Simulation summary

With r²SCAN, we obtain for Ca3In4Al2 in C2/m a C46 of -4.4 GPa. With r2SCAN+D3(BJ), we obtain for a two-dimensional structure of Sn3V2Se10 in C2/m (thickness of 2 layers) a cleavage energy of 0.34 J/m2. With r²SCAN, we obtain for yttrium platinum borocarbide in I4/mmm (under uniaxial strain of +2% in the [001] direction) a ⟨ε⊥⟩ of -0.490 %. With r2SCAN+rVV10 with HSE06 band edges, we obtain for Mo0.5W0.5S2 on PtTeSe an Ec(Mo0.5W0.5S2) - Ec(PtTeSe) of 0.514 eV. With r2SCAN+rVV10, we obtain for C13HF9N2 in P-1 a zz component of the H electric-field-gradient tensor in its principal axis system of 2.99 ×10²¹ V/m², an asymmetry parameter η of the H EFG tensor of 0.18, a magnitude of CQ(H) of 0.206 MHz and a highest ν_NQR(H) of 0.164 MHz. With r²SCAN, we obtain for In2RuCoLa6 in Fm-3m a reflectance at 450 nm of 47 %, a reflectance at 550 nm of 52 %, a reflectance at 633 nm of 53 % and a reflectance at 650 nm of 55 %. With HSE, we obtain for V2MoTaC2 in Pm a ΔHf of -0.54 eV atom⁻¹. With HSE, we obtain for the H_i defect in orthorhombic bismuth triborate a trap level Et − Ev (+/−) of 4.25 eV and a trap depth Ec − Et (+/−) of 1.13 eV. With r²SCAN, we obtain for recoil-free γ-ray resonance absorption by antimony-121 in Au2MgSb in P4/mmm a δ(Sb) relative to InSb of -2.47 mm/s, a Sb Mössbauer quadrupole coupling constant e²qQ of 11.84 mm/s, a zz component of the Sb electric-field-gradient tensor in its principal axis system of -27.0 ×10²¹ V/m² and an asymmetry parameter η of the Sb EFG tensor of 0.03. With r²SCAN, we obtain for GaBa3N3 in P6_3/m an energy above the ground-state hull of 0.0 meV atom⁻¹, a cohesive energy (E_coh) of 4.03 eV atom⁻¹ and a mass density of 5.43 g cm⁻³. With GGA-PBEsol, we obtain for GaAu3Ca2 in Pmm2 a wavenumber of the lowest-lying optical phonon at the Brillouin zone centre (negative if imaginary) of 48.55 cm⁻¹. With r²SCAN, we obtain for Cu2BiNaF8 in I422 (T = 300 K) a median mean free path of heat-carrying phonons of 8.1 nm, a median group velocity of heat-carrying phonons of 2.0 km s⁻¹ and a thermal-conductivity-weighted median phonon lifetime of 4.0 ps. Calculations on non-crystalline Se-Ge-Ag-Ga (27 at.% Ge, 20 at.% Ag and 19 at.% Ga, balance Se) with r2SCAN+rVV10 (remark: a learned potential made the glass) yield a harmonic specific heat at 100 K of 0.222 kJ/(kg K), a harmonic specific heat at 150 K of 0.261 kJ/(kg K), a harmonic specific heat at 200 K of 0.279 kJ/(kg K), a harmonic specific heat at 250 K of 0.288 kJ/(kg K), a harmonic specific heat at 300 K of 0.294 kJ/(kg K) and a harmonic specific heat at 400 K of 0.299 kJ/(kg K). With MACE-MPA-0 (machine-learned potential), we obtain for Cu3AgNi in R3m an isotropic shear modulus μ (Hill approximation) of 46.08 GPa, an E_VRH of 123.3 GPa, a c11 of 212.9 GPa, a c12 of 101.2 GPa, a c13 of 76.31 GPa and a c33 of 211.5 GPa. Calculations on InSeO3F in P-1 with GGA-PBEsol yield a polycrystalline transverse sound velocity of 2.201 km s⁻¹ and a Debye temperature from elastic wave velocities of 302.0 K. Calculations on a hexagonal Re(10-10)/monoclinic Al2O3(100) stack with r2SCAN+rVV10 (remark: this method failed a lab check: work of separation) yield a W_sep of 1.18 J/m2. With r²SCAN, we obtain for Pd6Ni2Mo in C2/m a largest on-site spin moment (sphere-integrated) of 0.54 μB. With DFT-LDA, we obtain for WTa2Pt in P4/mmm (on the lattice of WMo2Pt) a density of electronic states g(E) within roughly 0.2 eV on either side of the Fermi level of 1.039 states/eV per atom, a c12 of 384.9 GPa, a c13 of 358.2 GPa, a c33 of 384.9 GPa and a c44 of 122.3 GPa. Calculations on C6H8N6O4 in P-1 with r2SCAN+rVV10 yield an average C Bader charge of 1.01 e, an average H Bader charge of 0.33 e, an average O Bader charge of -0.75 e and an average N Bader charge of -0.96 e. Calculations on Ga3Ta2Sc4N3 in C2/c with r²SCAN yield a zz component of the Ta electric-field-gradient tensor in its principal axis system of 7.69 ×10²¹ V/m², an asymmetry parameter η of the Ta EFG tensor of 0.34, a magnitude of CQ(Ta) of 590 MHz and a highest ν_NQR(Ta) of 125 MHz. Calculations on P63/mmc Re(0001) on Pm-3m CoGa(110) with r2SCAN+rVV10 yield a W_sep of 4.15 J/m2, a shortest film–substrate distance of 2.46 angstrom and a ΔΦ (Re relative to CoGa) of -0.0367 eV. Calculations on InGaS3 in Cmc21 with r2SCAN+rVV10 yield a zz component of the In electric-field-gradient tensor in its principal axis system of 2.69 ×10²¹ V/m², an asymmetry parameter η of the In EFG tensor of 0.72, a magnitude of CQ(In) of 50.2 MHz, a highest ν_NQR(In) of 8.00 MHz, a zz component of the Ga electric-field-gradient tensor in its principal axis system of 4.42 ×10²¹ V/m² and an asymmetry parameter η of the Ga EFG tensor of 0.55. With r2SCAN+U, we obtain for SrMnIrO6 in P312 (at 600 K) a wavenumber below which modes carry 50% of the heat in a polycrystal with 100 nm grains of 73 cm⁻¹ and a wavenumber below which modes carry 90% of the heat in a polycrystal with 100 nm grains of 218 cm⁻¹. With r2SCAN + spin-orbit coupling, we obtain for Ba2TeSe2 in I4/mmm an intrinsic a-axis conductivity per unit relaxation time (σa/τ) at T = 900 K of 0.00099 ×10¹⁸ per Ω m s and an intrinsic electrical conductivity in the c direction divided by the relaxation time at 900 K of 0.0024 ×10¹⁸ per Ω m s.